Computed values

With r2SCAN meta-GGA, we obtain for Li2SrPbO4 [I-42m] a mean Bader basin volume V_Bader of Li of 3.3 Å³, a mean Bader basin volume V_Bader of Sr of 16.6 Å³, a mean Bader basin volume V_Bader of Pb of 16.5 Å³ and a mean Bader basin volume V_Bader of O of 16.4 Å³.
With r2SCAN meta-GGA, we obtain for VNi6Pt2 [C2/m] a mean Bader basin volume V_Bader of V of 8.7 Å³, a mean Bader basin volume V_Bader of Ni of 10.7 Å³ and a mean Bader basin volume V_Bader of Pt of 17.0 Å³.
With r2SCAN meta-GGA, we obtain for Ti10RhSb5 [I422] a mean Bader basin volume V_Bader of Ti of 12.6 Å³, a mean Bader basin volume V_Bader of Rh of 23.3 Å³ and a mean Bader basin volume V_Bader of Sb of 27.9 Å³.
Calculations on YSc3Mg12 [P4/mmm] with r2SCAN meta-GGA yield a mean Bader basin volume V_Bader of Y of 23.0 Å³, a mean Bader basin volume V_Bader of Sc of 18.8 Å³ and a mean Bader basin volume V_Bader of Mg of 24.8 Å³.